When Ta$_{2}$O$_{3}$(C$_{2}$O$_{4}$)$_{2}$ (Cmmm) is calculated with r2SCAN+D4, the unit cell volume (34 atoms) is 489.3 Å³.
When NbZr$_{3}$Si$_{2}$Ge$_{2}$ (Pm) is calculated with PET-MAD-S 1.6 (machine-learned potential), the unit cell volume is 140.5 Å³ and the number of formula units Z is 1.
We ran r2SCANh on CaMg$_{8}$Cd$_{4}$Zn$_{3}$S$_{16}$ (I-4m2) and found that its unit cell volume (Z = 2) is 1476 Å³ and its volume per atom is 23.06 Å³.
We ran DFT-r2SCAN on NaHg$_{4}$As$_{3}$ (R-3m) and found that its unit cell volume (hexagonal axes, 24 atoms) is 624.7 Å³ and its volume per atom is 26.03 Å³.
We ran MACE-MPA-0 (machine-learned potential) on GaAlNAs (P3m1) and found that its unit cell volume is 66.61 Å³ and its number of formula units Z is 1.
When VOCl (Pmmn) is calculated with vdW-DF-cx, the unit cell volume is 93.12 Å³ and the number of formula units Z is 2.
When NiV2Te2O10 (P-1) is calculated with r2SCAN+U, the unit cell volume is 178.7 Å³ and the number of formula units Z is 1.
When clinoenstatite (MgSiO$_{3}$) is calculated with r2SCAN+rVV10, the unit cell volume is 411.2 Å³, the number of formula units Z is 8 and the volume per atom is 10.28 Å³.
When Y2RhGe2 (P4/mbm) is calculated with DFT-r2SCAN, the unit cell volume (10 atoms) is 199.6 Å³.
When Sc$_{2}$RhNi (P4/mmm) is calculated with vdW-DF-cx, the unit cell volume is 63.21 Å³ and the number of formula units Z is 1.
When Y$_{2}$Ag$_{5}$Si$_{2}$ (P4/mmm) is calculated with DFT-r2SCAN, the unit cell volume is 174.5 Å³ and the number of formula units Z is 1.
We ran PET-MAD-S 1.6 (machine-learned potential) on FeB-type HfSi (Pnma) and found that its unit cell volume (8 atoms) is 135.5 Å³ and its volume per atom is 16.94 Å³.
When Ba$_{7}$PbGa$_{32}$O$_{56}$ (C2) is calculated with DFT-r2SCAN, the unit cell volume (192 atoms) is 2865 Å³.
We ran DFT-r2SCAN on In3Ga3N2P2As2 (P1) and found that its unit cell volume is 239.4 Å³, its number of atoms in the cell is 12 and its volume per atom is 19.95 Å³.
When Pb$_{2}$Ir$_{2}$O$_{5}$ (P4/mmm) is calculated with DFT-PBE (remark: doubtful), the unit cell volume is 128.2 Å³ and the number of atoms in the cell is 9.
When orthorhombic FeSi$_{2}$ is calculated with DFT-PBEsol, the unit cell volume (Z = 16) is 584.2 Å³ and the volume per atom is 12.17 Å³.